Computed values

According to PBEsol+DMFT at 600 K, paramagnetic, gamma-LiFeO$_2$ (double counting: following, kelvin: 600) has a DMFT gap in the paramagnetic phase of 3.3 eV, a DMFT long-time local moment along one axis in the paramagnetic state, maximum over sites of 4.7 Bohr magnetons and a largest instantaneous local magnetic moment along one axis from DMFT of 4.72 Bohr magnetons.
At the PBEsol+DMFT at 600 K with a fixed double counting, paramagnetic level, ScMnCo4 (space group F-43m) (double counting: fixed, kelvin: 600) shows a DMFT gap in the paramagnetic phase of 0.0 eV, a DMFT long-time local moment along one axis in the paramagnetic state, maximum over sites of 3.8 Bohr magnetons and a largest instantaneous local magnetic moment along one axis from DMFT of 3.88 Bohr magnetons.
At the PBEsol+DMFT at 600 K with a fixed double counting, paramagnetic level, Heusler Mn$_2$VAl (space group Fm$\bar{3}$m) (double counting: fixed, kelvin: 600) shows a DMFT gap in the paramagnetic phase of 0.0 eV, a DMFT mass enhancement 1/Z of 2.0, a Sommerfeld coefficient γ per formula unit from DMFT of 24.4 mJ/(mol K²), a DMFT long-time local moment along one axis in the paramagnetic state, maximum over sites of 0.9 Bohr magnetons and a largest instantaneous local magnetic moment along one axis from DMFT of 2.12 Bohr magnetons.